Computed values

At the BLYP level, BaCu2GeS4 (space group #152) shows a cell volume of 568.6 Å³ and a number of atoms in the cell of 24.

At the r2SCAN level, Ca8Pd2Sb (space group #12) shows a unit cell volume (22 atoms) of 686.2 Å³.

At the PET-OMAD-S (machine-learned potential) level, CsK3Pd2Cl8 (space group #69) shows a cell volume V of 1707 Å³ and a number of formula units Z of 4.

At the WC level, HfAuCu4 (space group #216) shows a volume of the conventional unit cell (Z = 4) of 323.6 Å³.

According to PBEsol, hexagonal La2O3 has a cell volume (Z = 1) of 80.03 Å³ and a volume per atom of 16.01 Å³.

At the r2SCAN level, Co3CdN (space group Pm-3m) shows a volume of the conventional unit cell (5 atoms) of 55.80 Å³.

According to r²SCAN+rVV10, BaCO3 (space group R-3c) has a volume of the unit cell (hexagonal axes, Z = 6) of 504.0 Å³ and a volume per atom of 16.80 Å³.

According to r²SCAN+rVV10, Hg2CdSe (space group #123) has a unit-cell volume (Z = 1) of 99.44 Å³ and a volume per atom of 24.86 Å³.

At the r²SCAN+rVV10 level, rutile SnO2 (space group #136) shows a cell volume (6 atoms) of 72.00 Å³.

According to r2SCAN, NaMn3O6 (space group #1) has a unit cell volume of 216.2 Å³ and a number of formula units Z of 2.

According to PET-OMat-S (machine-learned potential), TiZr4In (space group #10) has a conventional cell volume of 131.3 Å³ and a number of atoms in the cell of 6.

At the SevenNet-l3i5 (machine-learned potential) level, BaAg2SiS2Te2 (space group #5) shows a conventional cell volume (16 atoms) of 451.4 Å³.